SrMoN₃ (strontium molybdenum nitride) [P1, no. 1] / r2SCAN with HSE06 band edges / p-type limit of EF − EV: 1.37 eV / n-type pinning energy below the conduction band minimum: -0.88 eV
cubic indium zinc sulfide / r2SCAN with HSE06 band edges / p-type limit of EF − EV: 1.30 eV / n-type pinning energy below the conduction band minimum: 0.12 eV
scandium oxide chloride (ScOCl) [Pmmn, no. 59] / r2SCAN+rVV10 with HSE06 band edges (remark: only lower bounds) / p-type limit of EF − EV: 0.86 eV / n-type pinning energy below the conduction band minimum: -0.31 eV
Mg₂SnSiP₄ [I-4, no. 82] / r2SCAN with HSE06 band edges / p-type limit of EF − EV: 0.75 eV / n-type pinning energy below the conduction band minimum: 0.27 eV
bismuth platinate (Bi₂Pt₂O₇) [Fd-3m, no. 227] / r2SCAN with HSE06 band edges / p-type limit of EF − EV: 0.95 eV / n-type pinning energy below the conduction band minimum: 0.76 eV
AgCuO₂ (silver copper oxide) [C2/m, no. 12] / r2SCAN with HSE06 band edges / p-type limit of EF − EV: -1.05 eV / n-type pinning energy below the conduction band minimum: -0.69 eV